* half-Heusler ZrCoSb: r²SCAN, quasi-harmonic to first order, at constant pressure, with the electrons' part, if any heat capacity at constant pressure at 300 K (r2SCAN) 70.5 J/(mol K)